Crystal	Symmetry	Method	Result
PdNi3	Cmmm	DFT-LDA	conventional cell volume 89.95 Å³; number of atoms in the cell 8
Ca6Au5P	No. 65	r2SCAN meta-GGA	conventional cell volume 556.1 Å³; number of formula units Z 2; volume per atom 23.17 Å³
Zr5Nb	Pmmm	PET-MAD-S 1.6 (machine-learned potential)	conventional cell volume 135.5 Å³; number of formula units Z 1
CdMnTe2	Pmmm	GGA-PBEsol	conventional cell volume (4 atoms) 99.74 Å³